First-principles data

r2SCAN+rVV10 run on Si3GeC4 (Pm-3m) finished: unit cell volume = 69.65 Å³, number of formula units Z = 1
PBEsol run on W₂AlC (P6₃/mmc) finished: unit cell volume = 104.6 Å³, number of formula units Z = 2
PET-OMat-S (machine-learned potential) run on TaMo5W3 (Imm2) finished: unit cell volume = 290.8 Å³, number of formula units Z = 2
r2SCAN+rVV10 run on V₂O₅ (Cc) finished: cell volume V = 358.4 Å³, number of atoms in the cell = 28
r2SCAN run on Li₃PO₄ (Pnma) finished: unit cell volume (Z = 4) = 312.1 Å³
MACE-MPA-0 (machine-learned potential) run on ordered NiSi₁.₅Ge₀.₅ (Pn3̄m) finished: cell volume = 169.4 Å³, number of atoms in the cell = 12
r2SCAN run on Sr2Ru2As2N (C2/m) finished: unit cell volume (Z = 2) = 277.1 Å³
r2SCAN run on MnP-type PdGe (Pnma) finished: volume of the conventional unit cell (Z = 4) = 129.1 Å³
r2SCAN run on Sc₄Pt₂Zn₅ (P2/m) finished: unit cell volume = 199.8 Å³, number of atoms in the cell = 11, volume per atom = 18.16 Å³
PBEsol run on Ba₂MgP₂ (Cmc2₁) finished: unit cell volume = 588.9 Å³, number of formula units Z = 4
PET-OMat-S (machine-learned potential) run on SnGe2C3Si2 (P1) finished: volume of the unit cell = 116.5 Å³, number of atoms in the cell = 8, volume per atom = 14.57 Å³
HSE06 run on CuGeAsTe (R3m) finished: conventional cell volume (hexagonal axes) = 295.4 Å³, number of atoms in the cell = 12, volume per atom = 24.62 Å³
r2SCAN+D3(BJ) run on Hf₂SeS₃ (P3̄m1) finished: conventional cell volume = 277.7 Å³, number of formula units Z = 2, volume per atom = 23.14 Å³
HISS run on Cu₃Ir₄Pb₂ (P3̄m1) finished: volume of the unit cell (Z = 1) = 136.3 Å³
PBE run on BaSrHf2O6 (P4/mmm) finished: cell volume (10 atoms) = 145.9 Å³, volume per atom = 14.59 Å³
MACE-MPA-0 (machine-learned potential) run on MnCo₅Ga₂ (I4/mmm) finished: volume of the conventional unit cell (16 atoms) = 187.3 Å³, volume per atom = 11.71 Å³
r2SCAN+rVV10 run on Tl₃OsCl₇ (Cm) finished: cell volume V = 628.1 Å³, number of formula units Z = 2, volume per atom = 28.55 Å³
MACE-MPA-0 (machine-learned potential) run on Pt₅Ni₇ (Pmmm) finished: unit cell volume = 157.4 Å³, number of formula units Z = 1
r2SCAN run on Ba5SrPd4 (C2/m) finished: conventional cell volume = 791.8 Å³, number of atoms in the cell = 20
PBEsol run on Ni₃Ag₃Sn₂ (Pm) finished: unit cell volume (8 atoms) = 134.5 Å³
PET-OMat-S (machine-learned potential) run on Nb₂V₃Mo₃ (Pmm2) finished: unit cell volume (8 atoms) = 124.2 Å³, volume per atom = 15.52 Å³
r2SCAN run on Ba₂GaO₃Br (P4/nmm) finished: unit cell volume (Z = 2) = 264.3 Å³
PET-MAD-S 1.6 (machine-learned potential) run on RbAg₂TlSe₂ (Pmma) finished: cell volume V = 338.6 Å³, number of atoms in the cell = 12
r2SCAN run on InSb (P42/mnm) finished: unit cell volume = 297.7 Å³, number of atoms in the cell = 8